We ran r2SCAN+D4 on AlInO2 (I4mm, tetragonal) (uniaxially strained by +1% along [110]) and found that its static dielectric constant is 9.3.
When Li2PaNpN4 (I-4m2) is calculated with r²SCAN, the distance to the next valence band of its spin is 0.24 eV.
When La4PdC (C2/c, monoclinic) is calculated with r²SCAN, the net magnetic moment is 0.10 μB per atom.
We ran r2SCAN+rVV10 on Nb3Te (111) on Ti5Si3 (0001) and found that its work of separation is 4.24 J/m², its shortest distance across is 2.47 Å and its contact potential is 0.39 eV.
We ran GGA-PBEsol on TaAg2Cu3 (P4mm, tetragonal) and found that its density of states within about 0.2 eV of the Fermi level is 0.509 states/eV per atom.
We ran r2SCAN+rVV10 on 85SiO2-15CaO glass (mol%) (remark: a learned potential made the glass; this method failed its lab check; its conductivities tend to be low) and found that its Allen-Feldman thermal conductivity (100 K) is 0.456 W/(m K), its Allen-Feldman thermal conductivity (150 K) is 0.626 W/(m K), its Allen-Feldman thermal conductivity (200 K) is 0.743 W/(m K), its Allen-Feldman thermal conductivity (250 K) is 0.827 W/(m K), its Allen-Feldman thermal conductivity (400 K) is 0.977 W/(m K) and its Allen-Feldman thermal conductivity (500 K) is 1.03 W/(m K).
We ran r²SCAN on MgRhAs (P-62m, hexagonal) and found that its plasma frequency is 4.08 eV, its rms Fermi velocity is 5.76 ×10⁵ m/s, its resistivity times mean free path is 20.0 ×10⁻¹⁶ Ω m², its lowest plasma frequency is 1.54 eV, its highest plasma frequency is 6.72 eV and its resistivity times mean free path along best axis is 7.85 ×10⁻¹⁶ Ω m².
We ran r²SCAN on RbCaZnF6 (Imma, orthorhombic) and found that its hole mass (along b) is 1.3 m_e, its hole mass (along c) is 6.8 m_e and its hole mass (along a) is 7.6 m_e.
When NiIr2Cu (P4mm) is calculated with r²SCAN, the sizes of spin moments (with spin-orbit coupling, Ni) is 0.44 μB and the net spin moment (with spin-orbit coupling) is 0.47 μB per formula unit.
When ZrTi2Pd (P4/mmm, tetragonal) is calculated with r²SCAN, the permittivity at 633 nm (ε1) is -8.1 and the permittivity at 633 nm (ε2) is 22.
When the (001) surface of ScPdSi (Pnma) (3.7 Å film) is calculated with r²SCAN, the mean distance to the nearest neighbour is 2.483 Å, the distance between the film's outermost nuclei is 2.323 Å and the shortest distance between two atoms is 2.385 Å.
We ran r²SCAN on Sc2CrPd9 (P4/mmm, tetragonal) and found that its states at the Fermi level is 0.78 per eV per atom.
When interstitial Fe (Fe_i) in BaSn3O4 (P-62c, hexagonal) is calculated with r2SCAN, against HSE06's band edges, the defect's donor level, below the conduction-band bottom is 1.08 eV, the defect's acceptor level, above the valence-band top is 2.23 eV and the defect's deepest level, from the nearer band edge is 1.08 eV.
We ran r2SCAN+U+rVV10 on Cs2AgVBr6 (Fm-3m, cubic) and found that its formation energy is -1.38 eV per atom.
We ran r²SCAN on Ca3Pt8As (R3m) and found that its resistivity times mean free path along worst axis is 26.9 ×10⁻¹⁶ Ω m².
We ran r2SCAN+rVV10 on LaHBrF (R-3m, rhombohedral) and found that its energy above hull is 19 meV/atom, its cohesive energy is 4.77 eV/atom and its density is 5.20 g/cm³.